Simulation summary

DFT (r2SCAN) run on A15 Ti3Hg [Pm-3n] finished: formation enthalpy = -0.14 eV atom⁻¹
revPBE run on neodymium nitride [Fm-3m] (remark: 4f levels left out) finished: theoretical Eg = 0.00 eV
DFT (r2SCAN) run on L11 NiCu [R-3m] finished: plasma frequency = 5.70 eV, RMS Fermi velocity = 4.94 ×10⁵ m/s, ρ0λ product = 7.81 ×10⁻¹⁶ Ω m², lowest Drude plasma frequency = 5.25 eV, maximum plasma frequency = 5.92 eV, ρλ product along the best axis = 7.07 ×10⁻¹⁶ Ω m²
DFT (r2SCAN) run on Y6PtAg5 [Cmmm] finished: N(EF) including spin-orbit coupling = 0.57 per eV per atom
DFT (r2SCAN) run on Ga4NbO8 [C2/m], (010) surface, ending in Ga4NbO8 over Ga4NbO8 finished: surface energy = 1.24 J m-2
Boltzmann equation in r²SCAN+U run on 9R-barium manganite [R-3m] (remark: without scattering by spins) finished: κL,max/κL,min at 300 K from the r²SCAN+U phonon BTE = 1.20, lowest directional κL at 300 K (r2SCAN+U, phonon BTE) = 5.92 W/(m K), average lattice thermal conductivity at 300 K (r2SCAN+U) = 6.32 W/(m K)
r²SCAN with HSE06 band edges run on AlSnSbO6 [P-31c], N substituting for O (N_{O}) (remark: further charges may be stable) finished: no. of unpaired e⁻ (charge +2) = 1, no. of unpaired e⁻ (charge 0) = 1, no. of unpaired e⁻ (charge -1) = 0.00
r²SCAN+U and HSE06 run on MnGaTaO6 [P4_2nm] (remark: signs depend on the cell's orientation) finished: piezoelectric constant d15 = -3.2 pC/N, piezoelectric constant d31 = -0.9 pC/N, piezoelectric constant d33 = 0.9 pC/N
DFT (r2SCAN) run on Ti6FeAs2 [P-62m] finished: net magnetization = 0.00 μB/atom
rev-vdW-DF2 run on NaSnAs [P6_3mc] finished: K0 = 28 GPa
hybrid DFT (HSE06) run on NbMnRu2 [P4/mmm] finished: lowest ω_opt(Γ) (< 0 if imaginary) = 142.2 cm⁻¹
DFT (r2SCAN) run on Sc2PO [R-3m] finished: DOS at the Fermi level = 0.35 per eV per atom
vdW-DF3-opt1 run on PbZnSeTe, sheet (remark: doubtful) finished: EA = 4.49 eV
DFT (PBEsol) run on CaPdBN [P4/nmm], (110) biaxial strain, ε = +1% finished: mean in-plane stress σ∥ (positive = tensile) = 3.008 GPa
AMSET, without screening, in r²SCAN with spin-orbit coupling run on Bi2OS2 [P4/nmm], temperature: 300, carriers: holes, doping: 19 finished: hole mobility at 300 K (AMSET) = 130 cm² V⁻¹ s⁻¹, AMSET thermopower at 300 K for 10¹⁹ cm⁻³ hole doping = 254 μV K⁻¹, p-type PF_max (AMSET, 300 K) = 14.7 μW/(cm K²)
r²SCAN+rVV10 run on K6O2IBr [P4/mmm] finished: theoretical direct band gap = 1.44 eV, bandgap calculated with spin–orbit coupling (SOC) = 1.43 eV